IrBa4Se (C2/m, #12)
functional: r²SCAN+rVV10
density of states at the Fermi level with spin-orbit coupling: 0.49 per eV per atom

ZnPt12Sb3 (P4/mmm, #123)
functional: DFT-r2SCAN
density of states at the Fermi level with spin-orbit coupling: 0.31 per eV per atom

Cd2PtBa (Cmcm, #63)
functional: DFT-r2SCAN
density of states at the Fermi level with spin-orbit coupling: 0.50 per eV per atom

Au5Y2Si3 (Cmc21, #36)
functional: DFT-r2SCAN
density of states at the Fermi level with spin-orbit coupling: 0.24 per eV per atom

Pt3RuPu2Si4 (P-4m2, #115)
functional: DFT-r2SCAN
density of states at the Fermi level with spin-orbit coupling: 0.68 per eV per atom

Ca8Au2Zn (Cm)
functional: DFT-r2SCAN
density of states at the Fermi level with spin-orbit coupling: 0.69 per eV per atom

CaY2Te3 (P-3m1)
functional: r²SCAN+rVV10
density of states at the Fermi level with spin-orbit coupling: 0.39 per eV per atom

Ni4RhPt5 (P4/mmm)
functional: DFT-r2SCAN
density of states at the Fermi level with spin-orbit coupling: 1.03 per eV per atom
E_coh with spin-orbit coupling: 5.03 eV atom⁻¹

Sn2CuTi6 (P-62m, #189)
functional: DFT-r2SCAN
density of states at the Fermi level with spin-orbit coupling: 0.62 per eV per atom

V4Ta2C3As3 (C2/c, #15)
functional: DFT-r2SCAN
density of states at the Fermi level with spin-orbit coupling: 0.46 per eV per atom

Sn7Y2La (Cmmm, #65)
functional: DFT-r2SCAN
density of states at the Fermi level with spin-orbit coupling: 0.37 per eV per atom

Cu3PtCa2Ge4 (P-4m2, #115)
functional: DFT-r2SCAN
density of states at the Fermi level with spin-orbit coupling: 0.41 per eV per atom

ZnPtRhCa2 (Imm2, #44)
functional: DFT-r2SCAN
density of states at the Fermi level with spin-orbit coupling: 0.35 per eV per atom
E_coh with spin-orbit coupling: 3.93 eV atom⁻¹

SnInSe (I4/mmm, #139)
functional: r²SCAN+rVV10
density of states at the Fermi level with spin-orbit coupling: 0.30 per eV per atom

Sr2Au6ZnSn (C2/m)
functional: DFT-r2SCAN
density of states at the Fermi level with spin-orbit coupling: 0.30 per eV per atom

AuFeCl5 (P-1, #2)
functional: r²SCAN+U+rVV10
density of states at the Fermi level with spin-orbit coupling: 0.04 per eV per atom

AlPd5Te (P4/mmm, #123)
functional: DFT-r2SCAN
density of states at the Fermi level with spin-orbit coupling: 0.47 per eV per atom

IrMg4 (I4/m, #87)
functional: DFT-r2SCAN
density of states at the Fermi level with spin-orbit coupling: 0.35 per eV per atom
E_coh with spin-orbit coupling: 2.85 eV atom⁻¹

Ba3Au2Bi2 (C2/m)
functional: r²SCAN+rVV10
density of states at the Fermi level with spin-orbit coupling: 0.45 per eV per atom

Pt2IrMg3 (P4/mmm, #123)
functional: DFT-r2SCAN
density of states at the Fermi level with spin-orbit coupling: 0.30 per eV per atom
E_coh with spin-orbit coupling: 4.31 eV atom⁻¹

BiIr2Ca5 (I4/mcm, #140)
functional: DFT-r2SCAN
density of states at the Fermi level with spin-orbit coupling: 0.42 per eV per atom

YPtAu2 (I-4m2)
functional: DFT-r2SCAN
density of states at the Fermi level with spin-orbit coupling: 0.30 per eV per atom

Pd6Zr5Hf (C2/m, #12)
functional: DFT-r2SCAN
density of states at the Fermi level with spin-orbit coupling: 0.69 per eV per atom

Cr3Ir5 (Cmmm)
functional: DFT-r2SCAN
density of states at the Fermi level with spin-orbit coupling: 0.65 per eV per atom
E_coh with spin-orbit coupling: 5.55 eV atom⁻¹